Calculated properties

| Compound | Space group | Theory | Result |
|---|---|---|---|
| Sr2(BO3)Br | P-3m1 | r²SCAN | conventional cell volume 253.8 Å³; number of formula units Z 2; volume per atom 18.13 Å³ |
| trigonal W4MoCAs4 | P3m1 | GGA-PBEsol | conventional cell volume (10 atoms) 146.5 Å³; volume per atom 14.65 Å³ |
| tetragonal HfO2 | P4_2/nmc | PET-OMat-S+D3(BJ) (machine-learned potential) | conventional cell volume 66.16 Å³; number of atoms in the cell 6 |
| Ti3AuN2 | P63/mmc | GGA-PBEsol | conventional cell volume 142.0 Å³; number of formula units Z 2 |